## ScZrV$_{2}$As$_{2}$ (#107)
PET-OMAD-S (machine-learned potential) results
lowest zone-centre optic mode frequency (negative when imaginary): 132.5 cm^-1

## Cs2TlNpCl6 (Pmmn)
r²SCAN+U results
average volume of cesium atoms by Bader partitioning: 41.0 Å³
average volume of thallium atoms by Bader partitioning: 32.3 Å³
average volume of neptunium atoms by Bader partitioning: 20.8 Å³
average volume of chlorine atoms by Bader partitioning: 36.1 Å³

## NdMnSi$_{2}$ (#63)
r2SCAN meta-GGA results
remark: metallic, and in good metals electrons carry most of the heat
bulk modulus divided by modulus of rigidity: 1.24
longitudinal acoustic velocity: 5.55 km s⁻¹
transverse elastic wave velocity v$_{t}$: 3.46 km s⁻¹
mean sound velocity v$_{m}$: 3.81 km s⁻¹
θ$_{D}$: 429 K
theoretical minimum κ$_{L}$: 0.99 W m-1 K-1

## HfAuAl (#187)
r2SCAN meta-GGA results
K$_{0}$: 146 GPa

## Ba2CoUO6 (Fm-3m)
r²SCAN+U results
average spin moment m$_{s}$ per Co site including the moments it induces: 3 μB

## GeSc$_{2}$Te$_{4}$ (#160)
r²SCAN+rVV10+SOC results
heat of formation: -0.98 eV per atom

## Ti$_{8}$NbBi$_{2}$ (#12)
r2SCAN meta-GGA results
average volume of titanium atoms by Bader partitioning: 15.3 Å³
average volume of niobium atoms by Bader partitioning: 22.9 Å³
average volume of bismuth atoms by Bader partitioning: 30.1 Å³

## C$_{15}$H$_{13}$Br$_{4}$NO$_{4}$ (#2)
r²SCAN+rVV10 results
energy above the hull (EAH): 309 meV per atom
atomization energy per atom: 4.72 eV per atom
D$_{calc}$: 2.27 g/cm^3

## rhombohedral lanthanum tungsten nitride
r²SCAN + spin-orbit coupling results
remark: The undoped crystal's own electrons and holes change the coefficient by 10 μV/K or more up to 10¹⁸ per cm³ at 900 K, and the second set's often at heavier doping and lower temperature too. Those values hang on the gap, and on giving electrons and holes the same relaxation time. r2SCAN usually makes a gap too narrow. HSE06 gives these bands a gap of 1.91 eV
intrinsic carrier density at 900 K: 1.1e+17 cm^-3

## La$_{2}$MnPt$_{4}$Sb$_{3}$ (#115)
r2SCAN meta-GGA results
n(Pt 5d) per atom summed over filled states: 9.1
Pt 5d-band center vs. E$_{F}$ (occupied states): -3.71 eV
n(Sb 5s) per atom summed over filled states: 1.5
Sb 5s-band center vs. E$_{F}$ (occupied states): -10.47 eV
n(Sb 5p) per atom summed over filled states: 3.5
Sb 5p-band center vs. E$_{F}$ (occupied states): -4.16 eV

## Ag$_{2}$IF·H$_{2}$O (#4), holes in the valence band
r²SCAN + spin-orbit coupling results
maximum S²σ/τ at 300 K: 7.5 ×10¹⁰ W/(m K² s)
maximum S²σ/τ at 600 K: 14 ×10¹⁰ W/(m K² s)
maximum S²σ/τ at 900 K: 19 ×10¹⁰ W/(m K² s)

## CaAgAl$_{2}$ (#166)
r2SCAN meta-GGA results
plasma energy: 4.36 eV
Fermi velocity v$_{F}$ (rms): 6.33 ×10⁵ m/s
interconnect figure of merit ρλ: 17.9 ×10⁻¹⁶ Ω m²
min. plasma freq.: 3.72 eV
maximum Drude plasma frequency: 4.65 eV
ρλ along the most favorable axis: 16.4 ×10⁻¹⁶ Ω m²

## scheelite-type BaMoO4 (I41/a)
HSE06+BSE results
E$_{b}$^exc of the direct-exciton ground state: 2.029 eV
excitation energy of the lowest-lying bright excitonic state: 3.882 eV
n$_{BSE}$(589 nm): 1.949

## monoclinic RbK2NaBr4 (P2/m, No. 10), -1.5% biaxial strain in the (001) plane
rev-vdW-DF2 results
calculated band-gap energy: 3.94 eV

## TlBiW$_{2}$O$_{8}$ (#15)
r2SCAN meta-GGA results
n(Tl 6s) per atom summed over filled states: 1.9
centre of gravity of the occupied Tl 6s states with respect to the top of the valence band: -2.47 eV
n(Tl 6p) per atom summed over filled states: 0.5
centre of gravity of the occupied Tl 6p states with respect to the top of the valence band: -3.35 eV
n(Bi 6s) per atom summed over filled states: 1.8
centre of gravity of the occupied Bi 6s states with respect to the top of the valence band: -7.86 eV

## Y$_{6}$RhP$_{2}$Se$_{3}$ (#12)
r2SCAN meta-GGA results
elastic stiffness constant C$_{46}$: -6.8 GPa

## NbIrCo$_{2}$ (#123), +0.8% (110) biaxial strain
DFT-LDA results
volume: 12.7 Å³/atom

## film of SrMnO$_{3}$(100) on FeP$_{2}$(101)
r²SCAN+rVV10 with HSE06 band edges results
valence-band edge of the film above that of the substrate: -1.00 eV
conduction-band edge of the film above that of the substrate: -0.666 eV

## Be$_{2}$GeSiP$_{4}$ (#82)
r2SCAN meta-GGA results
ordinary refractive index: 3.022
n (E ∥ c): 3.029

## Hf6CN5 (R-3)
r²SCAN+SOC results
electronic DOS in a window of about ±0.4 eV centered on the Fermi energy: 0.208 states/eV per atom

## Ba$_{2}$VO$_{4}$ (#14)
r2SCAN meta-GGA results
heat of formation: -2.99 eV per atom

## LaTiN$_{2}$ (#129)
GGA-PBEsol results
D$_{calc}$: 6.38 g/cm^3
E$_{compound}$ − E$_{competing}$ phases: 63 meV per atom
electronic density of states at the Fermi level N(E$_{F}$): 0.34 per eV per atom

## Ni$_{2}$PtS$_{6}$ (#12)
r²SCAN+rVV10 results
bulk modulus divided by modulus of rigidity: 1.91
longitudinal acoustic velocity: 3.98 km s⁻¹
transverse elastic wave velocity v$_{t}$: 2.21 km s⁻¹
mean sound velocity v$_{m}$: 2.46 km s⁻¹
θ$_{D}$: 279 K
theoretical minimum κ$_{L}$: 0.68 W m-1 K-1

## In$_{2}$CoNiSn$_{2}$ (#160), +0.8% (11-20) biaxial strain
r2SCAN meta-GGA results
length of lattice vector a: 4.368 angstrom
c: 21.51 angstrom
D$_{calc}$: 8.258 g/cm^3
mean distance to the closest neighbouring atom: 2.660 angstrom
minimum distance from Ni to its nearest neighbors: 2.671 angstrom
longest Ni–neighbour distance in the first coordination sphere: 2.713 angstrom